DFT results

formula  space group  system  theory  remark  result  measured
Fr4ZnAs2  R-3m  at the lattice parameters of Fr4ZnP2  HISS+SOC  -  calculated energy band gap 1.1 eV  -
Cd4S3Se  P-4m2  neutral Cd vacancy (next to 2 S and 2 Se), 32-atom cell  hybrid DFT (HSE06)  doubtful: the moment doesn't fit the electron count, so bands are partly filled on this k-mesh  calculated width of the largest electronic gap close to E_F 1.421 eV; calculated occupied-unoccupied gap 0.000 eV; total spin magnetic moment of the cell 1.25 μB; maximum local spin moment 0.278 μB  -
Zn4B6O12Se  I-43m  conduction electrons  HSE06 + spin-orbit coupling  -  peak τ-scaled power factor σS²/τ at 300 K 2.8 ×10¹⁰ W/(m K² s); peak τ-scaled power factor σS²/τ at 600 K 7.8 ×10¹⁰ W/(m K² s); peak τ-scaled power factor σS²/τ at 900 K 14 ×10¹⁰ W/(m K² s)  -
InAsS4  I-4  evaluated at temperature T = 600 K  r²SCAN+rVV10  -  heat-carrier mean free path (median) 15 nm; median speed of heat-carrying phonons 2.0 km s⁻¹; median relaxation time of heat-carrying phonons 6.9 ps  -
matlockite-type barium chlorofluoride  -  -  MS2  -  bulk modulus K 46 GPa  bulk modulus 62 GPa
GeNb(PO4)3  R3c  -  DFT (r2SCAN)  has imaginary modes  most negative vibrational frequency of the lattice -41 1/cm; highest lattice vibrational frequency 1289 1/cm  -
Sr3Zn4Al2  C2/m  -  DFT (r2SCAN)  -  V_zz at the Al nucleus 1.92 ×10²¹ V/m²; asymmetry parameter of the electric field gradient at Al 0.97; modulus of the aluminum nuclear quadrupole coupling e²Qq/h 6.80 MHz; frequency of the uppermost Al NQR line 1.81 MHz  -
Zr5MoRu4  P4/mmm  -  DFT (r2SCAN)  -  bare Drude plasma energy 4.68 eV; smallest principal value of unscreened ħω_p 3.67 eV; energy of the lowest-lying plasmon 11.54 eV; solar energy absorption of an opaque layer 42 %; light transmittance τ_v of a 10 nm layer 20 %; width of the hyperbolic frequency range 0.00 eV  -